{"compound": "MnZrN", "space_group": "P4/nmm, tetragonal", "method": "r2SCAN", "formation enthalpy [eV per atom]": -1.23}
{"compound": "ordered AlAs0.5Sb0.5", "space_group": "I-42d, tetragonal", "method": "r2SCAN", "formation enthalpy [eV per atom]": -0.42}
{"compound": "PtPdS4", "space_group": "P2_1/c, monoclinic", "method": "optB86b-vdW", "remark": "doubtful: it includes the strain energy of another functional's geometry", "formation enthalpy [eV per atom]": -0.40}
{"compound": "Cu8In", "space_group": "P-31m, trigonal", "method": "r2SCAN", "formation enthalpy [eV per atom]": 0.03}